Hf$_{2}$Ni$_{3}$PdAl$_{2}$ (space group P$\bar{4}$m2, tetragonal) was studied in DFT (r2SCAN), where its formation energy relative to the convex hull equals 38 meV per atom, its cohesive energy equals 5.41 eV atom⁻¹, its density of states at the Fermi energy equals 0.65 per eV per atom, its band value of the electronic specific heat coefficient equals 12.24 mJ/(mol K²), its ρ equals 9.96 g/cm^3 and its formation energy with SOC equals -0.667 eV atom⁻¹.
Within r2SCAN+rVV10, amorphous SnGaInO$_{x}$ (Sn:Ga:In = 37:35:28) (remark: a learned potential made the glass) is found to have a vibrational entropy at 300 K of 2.44 k_B per atom and a zero-point energy (ZPE) of 67.4 meV per atom.
Sr$_{6}$N$_{2}$BiSb (space group Fm$\bar{3}$m, cubic) was studied in PET-OMAD-S (machine-learned potential), where its direction-averaged CLTE at 300 K equals 12.05 10⁻⁶/K, its overall Grueneisen parameter (T = 300 K) equals 1.241, its heat capacity at 300 K under constant pressure equals 238.6 J/(mol K) and its S_298.15 equals 399.9 J/(mol K).
Within DFT (r2SCAN), Rh$_{2}$Al (space group Cmcm, orthorhombic) is found to have a formation energy relative to the convex hull of 78 meV per atom, a cohesive energy of 5.52 eV atom⁻¹, a density of states at the Fermi energy of 0.66 per eV per atom, a band value of the electronic specific heat coefficient of 4.68 mJ/(mol K²) and a ρ of 9.55 g/cm^3.
Within PET-MAD, harmonic, on a structure that the potential relaxed and DFT didn't, Cu4(SO4)Te (space group P4/n) is found to have an upper-to-lower edge frequency ratio of the lowest phonon band gap (machine-learning potential, 1 if no gap) of 1.06, a zero-point vibrational energy (ZPVE) from a machine-learning interatomic potential of 61.2 meV per atom and a harmonic lattice entropy at 298 K from ML force field phonons of 290 J/(mol K).
Ca$_{3}$Pd$_{2}$Zn$_{9}$ (space group Immm, orthorhombic) was studied in r2SCAN, harmonic, where its band-edge frequency ratio f$_{upper}$/f$_{lower}$ of the first phononic bandgap calculated with r2SCAN (1 if no gap exists) equals 1, its ZPVE (r²SCAN) equals 25.0 meV per atom and its lattice vibrational entropy (r2SCAN, T = 298 K) equals 536 J/(mol K).
Within r2SCAN+rVV10, amorphous SiNH (atomic ratio Si:N:H = 31:43:26, 2.112 g/cm3) (remark: a learned potential made the glass) is found to have a vibrational entropy at 300 K of 1.175 k_B per atom and a zero-point energy (ZPE) of 153 meV per atom.
Sr$_{2}$ZnGa$_{3}$ (space group Fmmm, orthorhombic) was studied in DFT (r2SCAN), where its formation energy relative to the convex hull equals 17 meV per atom, its cohesive energy equals 2.76 eV atom⁻¹, its density of states at the Fermi energy equals 0.62 per eV per atom, its band value of the electronic specific heat coefficient equals 8.76 mJ/(mol K²) and its ρ equals 4.86 g/cm^3.
Within DFT (r2SCAN), K$_{5}$(CN$_{2}$)$_{3}$ (space group Im$\bar{3}$m, cubic) is found to have a formation energy relative to the convex hull of 67 meV per atom, a cohesive energy of 4.46 eV atom⁻¹, a density of states at the Fermi energy of 0.82 per eV per atom, a band value of the electronic specific heat coefficient of 27.2 mJ/(mol K²) and a ρ of 2.08 g/cm^3.
Within DFT (r2SCAN), Zr$_{4}$GaC$_{2}$As (space group P$\bar{6}$m2, hexagonal) is found to have a formation energy relative to the convex hull of 51 meV per atom, a cohesive energy of 6.43 eV atom⁻¹, a density of states at the Fermi energy of 0.42 per eV per atom, a band value of the electronic specific heat coefficient of 8.00 mJ/(mol K²) and a ρ of 6.61 g/cm^3.
Within DFT (r2SCAN), Hf3Pd2Al4 (space group C2/m) is found to have a formation energy relative to the convex hull of 81 meV per atom, a cohesive energy of 5.26 eV atom⁻¹, a density of states at the Fermi energy of 0.57 per eV per atom, a band value of the electronic specific heat coefficient of 12.06 mJ/(mol K²), a ρ of 9.12 g/cm^3 and a formation energy with SOC of -0.631 eV atom⁻¹.
Within DFT (r2SCAN), BaZnGaAl$_{2}$ (space group I4mm, tetragonal) is found to have a formation energy relative to the convex hull of 0.0 meV per atom, a cohesive energy of 3.08 eV atom⁻¹, a density of states at the Fermi energy of 0.37 per eV per atom, a band value of the electronic specific heat coefficient of 4.40 mJ/(mol K²) and a ρ of 4.88 g/cm^3.
Cu$_{3}$CdNi$_{4}$V$_{16}$O$_{48}$ (space group C2, monoclinic) (element: Cd) was studied in a learned potential, harmonic, on a structure that the potential relaxed and DFT didn't, where its upper-to-lower edge frequency ratio of the lowest phonon band gap (machine-learning potential, 1 if no gap) equals 1.02, its zero-point vibrational energy (ZPVE) from a machine-learning interatomic potential equals 73.6 meV per atom, its harmonic lattice entropy at 298 K from ML force field phonons equals 1454 J/(mol K) and its MLIP-predicted mean cadmium phonon frequency equals 123 cm^-1.
Within r2SCAN, harmonic, TaO(AsO4) (space group Cmc21) is found to have a band-edge frequency ratio f$_{upper}$/f$_{lower}$ of the first phononic bandgap calculated with r2SCAN (1 if no gap exists) of 1.02, a ZPVE (r²SCAN) of 75.7 meV per atom and a lattice vibrational entropy (r2SCAN, T = 298 K) of 137.2 J/(mol K).
Within PBEsol+DMFT, K$_{2}$TiRuO$_{6}$ (space group Fm$\bar{3}$m, cubic) is found to have a Sommerfeld parameter γ of 20.84 mJ/(mol K²).
Cs$_{2}$Te$_{2}$ (space group Pbam, orthorhombic) was studied in r2SCAN, harmonic, at constant volume, where its harmonic vibrational heat capacity at 298 K calculated with r2SCAN equals 98.8 J/(mol K).
Within DFT (r2SCAN), NaPtPb$_{2}$ (space group Cmcm, orthorhombic) is found to have a formation energy relative to the convex hull of 0.0 meV per atom, a cohesive energy of 3.45 eV atom⁻¹, a density of states at the Fermi energy of 0.33 per eV per atom, a band value of the electronic specific heat coefficient of 3.16 mJ/(mol K²), a ρ of 10.54 g/cm^3 and a formation energy with SOC of -0.309 eV atom⁻¹.
CuSc$_{5}$S$_{4}$ (space group C2/m, monoclinic) was studied in DFT (r2SCAN), where its formation energy relative to the convex hull equals 37 meV per atom, its cohesive energy equals 5.30 eV atom⁻¹, its density of states at the Fermi energy equals 0.41 per eV per atom, its band value of the electronic specific heat coefficient equals 9.7 mJ/(mol K²) and its ρ equals 3.87 g/cm^3.
Within DFT (r2SCAN), pure CoZn$_{13}$ is found to have a volume change vs. the unreacted elements of -2.44 %, a formation enthalpy of -65.9 kJ/mol and an energy above the convex hull of competing phases of -22 kJ/mol.
Within DFT (r2SCAN), Y$_{2}$Pd$_{3}$PtGa$_{4}$ (space group P$\bar{4}$m2, tetragonal) is found to have a formation energy relative to the convex hull of 42 meV per atom, a cohesive energy of 4.64 eV atom⁻¹, a density of states at the Fermi energy of 0.58 per eV per atom, a band value of the electronic specific heat coefficient of 13.6 mJ/(mol K²), a ρ of 8.85 g/cm^3 and a formation energy with SOC of -0.876 eV atom⁻¹.
Within PET-OMAD-S (machine-learned potential), MgAg$_{2}$GeS$_{4}$ (space group I$\bar{4}$, tetragonal) is found to have a wavenumber of the lowest-lying optical phonon at the Brillouin zone centre (negative if imaginary) of 36.92 cm^-1, a direction-averaged CLTE at 300 K of 4.061 10⁻⁶/K, an overall Grueneisen parameter (T = 300 K) of 0.436, a heat capacity at 300 K under constant pressure of 181.28 J/(mol K) and a S_298.15 of 268.48 J/(mol K).
Within PET-OMat, harmonic, on a structure that the potential relaxed and DFT didn't, Ru$_{2}$VO$_{7}$ (space group P2/c, monoclinic) is found to have an upper-to-lower edge frequency ratio of the lowest phonon band gap (machine-learning potential, 1 if no gap) of 1.02, a zero-point vibrational energy (ZPVE) from a machine-learning interatomic potential of 72.0 meV per atom and a harmonic lattice entropy at 298 K from ML force field phonons of 162 J/(mol K).
CoCu$_{2}$Ni (space group C2/m, monoclinic) was studied in PBEsol+DMFT, where its Sommerfeld parameter γ equals 48.92 mJ/(mol K²).
Within DFT (r2SCAN), Cs2Zn3O4 (space group Ibam) is found to have a heat capacity at constant volume (50 K) of 62.1 J/(mol K), a heat capacity at constant volume (100 K) of 112.5 J/(mol K), a heat capacity at constant volume (200 K) of 170.1 J/(mol K), a heat capacity at constant volume (298 K) of 194.4 J/(mol K), a heat capacity at constant volume (600 K) of 216.0 J/(mol K) and a heat capacity at constant volume (1000 K) of 221.4 J/(mol K).
Within DFT (r2SCAN), TlAgS (space group Pnma) is found to have a heat capacity at constant volume (50 K) of 45.9 J/(mol K), a heat capacity at constant volume (100 K) of 60.6 J/(mol K), a heat capacity at constant volume (200 K) of 69.9 J/(mol K), a heat capacity at constant volume (298 K) of 72.6 J/(mol K), a heat capacity at constant volume (600 K) of 74.1 J/(mol K) and a heat capacity at constant volume (1000 K) of 74.7 J/(mol K).
Within PBEsol+DMFT, Rh3Ni5 (space group I-4m2) is found to have a Sommerfeld parameter γ of 68.336 mJ/(mol K²).
RbTc(PO$_{4}$)$_{2}$ (space group C2/m, monoclinic) was studied in DFT (r2SCAN), where its formation energy relative to the convex hull equals 28 meV per atom, its cohesive energy equals 5.19 eV atom⁻¹, its density of states at the Fermi energy equals 0.20 per eV per atom, its band value of the electronic specific heat coefficient equals 5.6 mJ/(mol K²) and its ρ equals 3.47 g/cm^3.
MnAu$_{12}$Al$_{6}$ (space group R$\bar{3}$, rhombohedral) was studied in DFT (r2SCAN), where its formation energy relative to the convex hull equals 49 meV per atom, its cohesive energy equals 3.76 eV atom⁻¹, its density of states at the Fermi energy equals 0.31 per eV per atom, its band value of the electronic specific heat coefficient equals 13.9 mJ/(mol K²), its ρ equals 12.83 g/cm^3 and its formation energy with SOC equals -0.313 eV atom⁻¹.
MnNi$_{4}$Cu (space group P2$_{1}$/m, monoclinic) was studied in DFT (r2SCAN), where its formation energy relative to the convex hull equals 63 meV per atom, its cohesive energy equals 4.36 eV atom⁻¹, its density of states at the Fermi energy equals 0.70 per eV per atom, its band value of the electronic specific heat coefficient equals 9.84 mJ/(mol K²) and its ρ equals 8.78 g/cm^3.
a ScZrRuFe(110) slab (space group F$\bar{4}$3m, cubic) (thickness t = 6.7 Å) was studied in PBEsol+DMFT, where its Sommerfeld parameter γ equals 49.32 mJ/(mol K²).
Within r2SCAN+U, Sr2YCr3O8 (space group P4/mmm) is found to have a formation energy relative to the convex hull of 90 meV per atom, a density of states at the Fermi energy of 0.13 per eV per atom, a band value of the electronic specific heat coefficient of 4.2 mJ/(mol K²) and a ρ of 5.37 g/cm^3.
Within r2SCAN+rVV10, SrAl$_{2}$Se$_{2}$S$_{2}$ (space group Cccm, orthorhombic) is found to have a heat capacity at constant volume (50 K) of 46.2 J/(mol K), a heat capacity at constant volume (100 K) of 93.1 J/(mol K), a heat capacity at constant volume (200 K) of 138.6 J/(mol K), a heat capacity at constant volume (298 K) of 155.4 J/(mol K), a heat capacity at constant volume (600 K) of 169.4 J/(mol K) and a heat capacity at constant volume (1000 K) of 172.9 J/(mol K).